Computed values

Gd3Mg3AuTl2 (P-62m, hexagonal) by r2SCAN → Gd 5d electron count per atom (filled states) 2.2, Gd 5d-band center vs. E_F (occupied states) -1.63 eV, Gd 4f electron count per atom (filled states) 7.0, Gd 4f-band center vs. E_F (occupied states) -5.64 eV, Au 5d electron count per atom (filled states) 9.7, Au 5d-band center vs. E_F (occupied states) -4.91 eV
LaIrPdSi2 (I-4m2) by r2SCAN → Pd 4d electron count per atom (filled states) 9.2, Pd 4d-band center vs. E_F (occupied states) -4.22 eV, Si 3p electron count per atom (filled states) 2.8, Si 3p-band center vs. E_F (occupied states) -3.88 eV
Tl5InO4 (C2/m, monoclinic) by r²SCAN+rVV10 → In 5p electron count per atom (filled states) 0.8, centre of gravity of the occupied In 5p states with respect to the top of the valence band -3.67 eV, O 2p electron count per atom (filled states) 4.9, centre of gravity of the occupied O 2p states with respect to the top of the valence band -2.48 eV
SrGa2S4 (Cccm) by r2SCAN → Ga 4s electron count per atom (filled states) 0.9, centre of gravity of the occupied Ga 4s states with respect to the top of the valence band -6.89 eV, Ga 4p electron count per atom (filled states) 1.7, S 3p electron count per atom (filled states) 4.8, centre of gravity of the occupied S 3p states with respect to the top of the valence band -1.81 eV
RaMn(CO3)F2 (P63/m) by r²SCAN+U → Mn 3d electron count per atom (filled states) 5.2, centre of gravity of the occupied Mn 3d states with respect to the top of the valence band -2.22 eV, C 2p electron count per atom (filled states) 1.4, centre of gravity of the occupied C 2p states with respect to the top of the valence band -7.03 eV, O 2p electron count per atom (filled states) 4.9, centre of gravity of the occupied O 2p states with respect to the top of the valence band -4.39 eV
YbMo2Al4 (I4/mmm, tetragonal) by r2SCAN → Al 3p electron count per atom (filled states) 2.1, Al 3p-band center vs. E_F (occupied states) -3.09 eV
Ba2RhPt (Amm2, orthorhombic) by r2SCAN → Ba 5p electron count per atom (filled states) 6.0, Ba 5p-band center vs. E_F (occupied states) -13.89 eV, Rh 4d electron count per atom (filled states) 8.7, Rh 4d-band center vs. E_F (occupied states) -1.77 eV, Pt 5d electron count per atom (filled states) 9.3, Pt 5d-band center vs. E_F (occupied states) -3.03 eV
Sr2InN (P2_1/m, monoclinic) by r²SCAN+rVV10 → In 5s electron count per atom (filled states) 1.5, In 5s-band center vs. E_F (occupied states) -4.81 eV, In 5p electron count per atom (filled states) 2.2, In 5p-band center vs. E_F (occupied states) -1.45 eV, N 2p electron count per atom (filled states) 4.8, N 2p-band center vs. E_F (occupied states) -1.10 eV
Chevrel-phase NaMo6Se8 by r2SCAN → Mo 4d electron count per atom (filled states) 5.1, Mo 4d-band center vs. E_F (occupied states) -2.47 eV, Se 4p electron count per atom (filled states) 4.4, Se 4p-band center vs. E_F (occupied states) -3.22 eV
BaTbMn2O5 (P4/nmm, tetragonal) by r²SCAN+U → Ba 5p electron count per atom (filled states) 5.9, Ba 5p-band center vs. E_F (occupied states) -12.79 eV, Tb 5d electron count per atom (filled states) 1.2, Tb 5d-band center vs. E_F (occupied states) -4.78 eV, Mn 3d electron count per atom (filled states) 5.1, Mn 3d-band center vs. E_F (occupied states) -3.98 eV
FeCo6Rh (Amm2, orthorhombic) by r2SCAN → Fe 3d electron count per atom (filled states) 6.6, Fe 3d-band center vs. E_F (occupied states) -3.14 eV, Co 3d electron count per atom (filled states) 7.7, Co 3d-band center vs. E_F (occupied states) -2.84 eV, Rh 4d electron count per atom (filled states) 8.4, Rh 4d-band center vs. E_F (occupied states) -3.22 eV
AmTeO5 (P-1) by r2SCAN → Te 5p electron count per atom (filled states) 1.2, centre of gravity of the occupied Te 5p states with respect to the top of the valence band -6.04 eV, O 2p electron count per atom (filled states) 4.9, centre of gravity of the occupied O 2p states with respect to the top of the valence band -2.93 eV